Calculated properties

| Formula | Symmetry | Theory | Remark | Result |
|---|---|---|---|---|
| Sc<sub>3</sub>As<sub>2</sub>S | P-3m1 | r²SCAN | - | magnetic moment per formula unit 0.00 μB |
| GaSiS3 | P-31m | r2SCAN+rVV10 | - | net magnetic moment 0.00 μB per formula unit |
| CdCoSnSe4 | I-4 | HSE06 | not the ground state | total magnetic moment per formula unit 3.00 Bohr magnetons |
| BaNi<sub>2</sub>Bi<sub>2</sub>O<sub>8</sub> | R-3 | r²SCAN | another spin order may be lower | magnetic moment per formula unit 1.73 μB |
| TiMoZrS<sub>3</sub>Se<sub>3</sub> | R3 | r2SCAN+D3(BJ) | another spin order may be lower | total magnetic moment 2.01 μB per formula unit |
| RuPt<sub>8</sub> | P-31m | r²SCAN | - | net magnetic moment 4.9 μB per formula unit |
| Mg<sub>3</sub>TeS<sub>2</sub> | Imm2 | r2SCAN+rVV10 | - | magnetic moment per formula unit 0.00 μB |
| RhPt<sub>5</sub>Ge<sub>2</sub> | P2/m | r²SCAN | - | magnetic moment 0.00 μB per formula unit |
| Li<sub>3</sub>Zn<sub>2</sub>Ga<sub>9</sub> | Immm | r²SCAN | - | net moment per formula unit 0.00 μB |
| YbIrSb | Pnma | r²SCAN | - | magnetic moment 0.28 μB/formula unit |
| In<sub>2</sub>Hf<sub>8</sub>N<sub>9</sub> | R-3m | r²SCAN | - | total magnetic moment per formula unit 0.00 Bohr magnetons |
| Na2CoSi2O6 | Fdd2 | PBE+U | another spin order may be lower | magnetic moment per formula unit 3.00 μB |
| Ta<sub>10</sub>CoIr | C2/m | PBEsol | doubtful: it relaxed to a cell whose proportions differ from the given one's by over 8%; another spin order may be lower | total magnetic moment per formula unit 0.57 Bohr magnetons |
| Cs3K3MnCl8 | R-3m | r2SCAN+U+rVV10 | - | total magnetic moment per formula unit 5.00 Bohr magnetons |
| CdZn<sub>7</sub>Se<sub>8</sub> | F-43m | r²SCAN | - | total spin moment 0.00 μB/formula unit |
| NaBeH<sub>3</sub> | Pm-3m | r²SCAN | - | net moment 0.00 μB/formula unit |
| huanzalaite (magnesium tungsten oxide) | - | r2SCAN+U | - | net magnetic moment 0.00 μB per formula unit |
| Cu2NiSn | Fm-3m | r2SCANh | - | net magnetic moment 0.33 μB per formula unit |
| TaWSe4 | Pm | r2SCAN+rVV10 | - | magnetic moment 0.00 μB/formula unit |
| Sc2BiSe | P63/mmc | r²SCAN | - | total magnetic moment per formula unit 0.00 Bohr magnetons |
| La3Ni2O7 | P21/m | r2SCAN+U | - | total spin moment per formula unit 0.00 μB |
| MgMn<sub>2</sub>MoO<sub>6</sub> | R-3m | r2SCAN+U | - | magnetic moment 0.00 μB/formula unit |
| CrIn<sub>2</sub>SnAs<sub>4</sub> | I-42m | HSE06+D3 | the magnetic order is undecided | total magnetic moment 4.0 μB/formula unit |
| Si<sub>2</sub>Sb<sub>2</sub>Te | Cmc2<sub>1</sub> | r2SCAN+rVV10 | - | magnetic moment per formula unit 0.00 μB |
| Rb2AgRhI6 | Fm-3m | r2SCAN+rVV10 | - | total magnetic moment 0.00 μB/formula unit |
| tetragonal cesium superoxide | - | RPBE | - | net magnetic moment 1.00 μB per formula unit |
| Mg<sub>2</sub>HfIr<sub>2</sub>Cu | P4/mmm | r²SCAN | - | net moment per formula unit 0.00 μB |
| spinel cobalt chromite | Fd-3m | PBEsol | not the ground state | total spin moment 8.82 μB per formula unit |
| double perovskite NaLaMgWO<sub>6</sub> | P2<sub>1</sub> | r²SCAN | - | magnetic moment 0.00 μB per formula unit |
| Ba<sub>2</sub>Eu<sub>2</sub>P<sub>2</sub>O | I4/mmm | r2SCAN+rVV10 | the magnetic order is undecided | magnetic moment 13.9 μB per formula unit |
| VH4O2Br2 | C2/m | PBEsol | not the ground state | total magnetic moment 3.00 μB per formula unit |
| ScAlTiO<sub>5</sub> | Cm | r²SCAN | - | net magnetic moment 0.00 μB per formula unit |